Calculated properties

crystal	space group	case	functional	result
Cs2AgIrCl6	Fm-3m	-	DFT-PBEsol	harmonic average of the effective mass of holes over crystal directions 2.314 m_0; G_VRH 13.78 GPa; Hill-averaged Young's modulus 36.76 GPa; elastic stiffness c11 54.43 GPa; elastic stiffness c12 28.05 GPa
CrZrNbO6	P42nm	-	hybrid DFT (HSE06)	maximum magnitude of the atomic-sphere moment μ(Cr) 2.47 Bohr magnetons
Cu2CdGeTe2S2	C2	vacant Cu site, in the growth limit that most favours this defect	r²SCAN with HSE06 band edges	defect formation energy at the valence band maximum (q = 0) 0.60 eV; defect formation energy at the valence band maximum (q = -1) 0.63 eV
LiBa2ReN4	P21/m	vacant Re site	r²SCAN with HSE06 band edges	N_unpaired (q = +3) 2; N_unpaired (q = +2) 1; N_unpaired (q = +1) 0.00
AlTiBO5	Pnnm	NSP calculation	r²SCAN+U	density ρ 3.37 g/cc
TbCoSn	Pnma	-	DFT (r2SCAN)	V_zz at the Co nucleus 3.72 ×10²¹ V/m²; electric field gradient asymmetry η at the cobalt nucleus 0.26; magnitude of C_Q(Co) 37.8 MHz; highest pure quadrupole resonance frequency of cobalt 8.05 MHz; V_zz at the Sn nucleus 5.07 ×10²¹ V/m²; electric field gradient asymmetry η at the tin nucleus 0.65
AuO	C2/c	(100) surface, outermost layer half a plane of Au, subsurface O	DFT (r2SCAN)	vacuum work function 5.41 eV
Ca3Zn4Al2	C2/m	-	DFT (r2SCAN)	shear modulus 27.7 GPa; Young's modulus 69.8 GPa; Poisson's ratio ν 0.26; density ρ 3.70 g/cc; K 45.5 GPa; elastic anisotropy index Aᵁ 1.7
MgZn2WO6	R3	-	hybrid DFT (HSE06)	calculated band gap 4.18 eV
Ti2InS	R-3m	Hf-on-Ti substitution, 1 out of 14	vdW-DF3-opt2	density of states within about 0.4 eV of the Fermi energy 0.825 states/eV per atom
C30H26F8S2	P-1	-	r²SCAN+rVV10	electron DOS effective mass 5.8 m_0; effective density of states in the conduction band at room temperature 3.5e+20 cm^-3; energy separation to the next conduction band 1.25 eV; valence-band hole effective mass 3.4 m_0; hole density-of-states effective mass 3.6 m_0; valence-band effective DOS at room temperature 1.7e+20 cm^-3
pyrochlore In2Ge2O7	-	-	DFT (r2SCAN)	frequency of the strongest IR mode 421 cm⁻¹; integrated IR intensity (strongest peak) 4577 km/mol; summed IR intensity ΣI_IR 8416 km/mol; highest polar LO phonon frequency 743 cm⁻¹
BiGaCr2S6	P21/m	-	r²SCAN shifted to the HSE06 gap	n(589 nm) nearly ⊥ ab 3.29; RI at 589 nm (vibration direction 3° from a) 3.35; b-axis refractive index at 589 nm 3.47
calcite LuBO3	-	600 K	DFT (r2SCAN)	lattice contribution to the thermal conductivity 4.4 W/mK; isotope-pure lattice thermal conductivity (LTC) 4.5 W/mK; lattice thermal conductivity of a polycrystal with 100 nm grains 3.2 W/mK; lattice heat diffusivity 1.4 mm²/s; isochoric heat capacity Cv 3.14 MJ/(m³ K); heat-capacity-weighted anharmonic linewidth (% of frequency) 3.5
K3MoH8	I-42m	-	DFT (r2SCAN)	calculated band gap 1.93 eV
Ge3Sb2O9	P63/m	-	r²SCAN+rVV10	bulk modulus K 44 GPa
domeykite (Cu3As)	-	-	DFT (r2SCAN)	mean Cu Bader volume 12.2 Å³; mean As Bader volume 18.1 Å³
ZnFeAlO4	Imma	600 K	r²SCAN+U	50% quantile of the κ_L-weighted phonon frequency distribution for a 100 nm grain size 102 cm⁻¹; 90% quantile of the κ_L-weighted phonon frequency distribution for a 100 nm grain size 286 cm⁻¹
Ba3YPd2O9	P63/mmc	-	DFT (r2SCAN)	formation energy per atom -2.16 eV atom⁻¹
Mg4TaPt5	P4/mmm	-	DFT (r2SCAN)	electron occupation of the 5d subshell per tantalum atom 4.0; normalized first moment of the occupied Ta 5d projected density of states about E_F -2.92 eV; electron occupation of the 5d subshell per platinum atom 9.3; normalized first moment of the occupied Pt 5d projected density of states about E_F -3.52 eV
Rb2UO2Cl4·2H2O	P-1	(010) surface, ending in Cl over H, from the bulk band edges	DFT (r2SCAN)	surface ionization energy 7.34 eV
YPSe2S2	P-1	-	r²SCAN+rVV10	in-plane electron mass 0.61 m_0; electron DOS effective mass 1.7 m_0; effective density of states in the conduction band at room temperature 5.7e+19 cm^-3; energy separation to the next conduction band 0.59 eV; valence-band hole effective mass 1.2 m_0; in-plane m_h* 0.93 m_0
Ti2Ni2Sn	P42/mnm	-	DFT (r2SCAN)	density of states at the Fermi level 0.46 per eV per atom
DyGa3	Pm-3m	-	DFT (r2SCAN)	Dy 5d partial density of states at the Fermi level per eV per Dy atom 0.44; Ga 4s partial density of states at the Fermi level per eV per Ga atom 0.12; Ga 4p partial density of states at the Fermi level per eV per Ga atom 0.27